First-principles data

Formula	Symmetry	System	Method	Result
BaSrIn<sub>2</sub>O<sub>5</sub>	Ima2	random solid solution	hybrid DFT (HSE06)	theoretical band gap 2.3 eV
Sn<sub>7</sub>S<sub>2</sub>Se<sub>2</sub>Te<sub>3</sub>	C2/m	-	DFT (PBEsol)	energy of formation -0.4 eV/atom
ScCu2Zn	Fm-3m	-	DFT (r2SCAN)	nearest neighbours (Cu–Zn) 2.65 Å; nearest neighbours (Sc–Cu) 2.65 Å
Ba3EuRu2O9	P63/mmc	-	DFT (r2SCAN)	energy of formation -2.4 eV/atom
YCuZrS<sub>4</sub> (yttrium copper zirconium sulfide)	Imma	evaluated at temperature T = 300 K	DFT (r2SCAN)	median free path (heat carriers) 58 nm; median speed (heat carriers) 2.6 km/s; median lifetime (heat carriers) 19 ps
VMoO<sub>5</sub> (vanadium molybdenum oxide)	P4/n	neutral molybdenum-site vacancy	r²SCAN+rVV10	change of the net moment by a vacancy 0.00 μB
Rb2AcBiS4	P2/m	at 2 GPa	hybrid DFT (HSE06)	theoretical smallest direct gap 2.888 eV
YIrF6	R-3	F vacancy, in the growth that favours it most	r²SCAN with HSE06 band edges	formation energy with Fermi level in mid gap 2.87 eV